Zn4S2SeTe [No. 38] was studied in SevenNet-0+D3(BJ) (machine-learned potential), where its unit cell volume equals 358.1 Å³ and its number of formula units Z equals 2. Within PET-MAD-S 1.6 (machine-learned potential), Mo5GeSi4 [No. 123] is found to have a unit cell volume of 140.1 Å³ and a number of formula units Z of 1. Cd2Al3GaS8 [No. 5] was studied in GGA-PBEsol, where its unit cell volume equals 619.8 Å³ and its number of formula units Z equals 2. Within r2SCAN+SOC, LaSc2InN [No. 123] is found to have a unit cell volume of 105.8 Å³ and a number of formula units Z of 1. SrBi2S4 [No. 166] was studied in r2SCAN+rVV10, where its unit cell volume (hexagonal axes, 21 atoms) equals 556.9 Å³. ordered Ba0.5Ca0.5SnO3 [No. 123] was studied in SevenNet-0 (machine-learned potential), where its unit cell volume equals 140.5 Å³, its number of atoms in the cell equals 10 and its volume per atom equals 14.05 Å³. Within TM, BaSrAuSb [F-43m] is found to have a unit cell volume (Z = 4) of 510.1 Å³. Within r²SCAN, CuAsP [P21/c] is found to have a unit cell volume of 211.1 Å³, a number of formula units Z of 4 and a volume per atom of 17.59 Å³. Within r²SCAN, MgCd2S3 [No. 71] is found to have a unit cell volume of 234.0 Å³ and a number of formula units Z of 2. K2MgSn [No. 63] was studied in r²SCAN, where its unit cell volume (Z = 4) equals 598.6 Å³ and its volume per atom equals 37.41 Å³. Within DFT-LDA, GaSbP2 [No. 156] is found to have a unit cell volume of 185.8 Å³ and a number of formula units Z of 2. Na7Co2O6 [No. 15] was studied in rVV10, where its unit cell volume equals 860.4 Å³ and its number of atoms in the cell equals 60. Within GGA-PBE, Li3Fe3NbO8 [No. 166] is found to have a unit cell volume (hexagonal axes) of 469.5 Å³ and a number of formula units Z of 3. ZrSnSe4 [No. 164] was studied in r2SCAN+D3(BJ), where its unit cell volume equals 155.4 Å³, its number of formula units Z equals 1 and its volume per atom equals 25.90 Å³. Within BEEF-vdW, PtSbS [No. 198] is found to have a unit cell volume (12 atoms) of 253.5 Å³. Mg2ScWO6 [No. 12] was studied in GGA-PBEsol, where its unit cell volume (20 atoms) equals 220.0 Å³.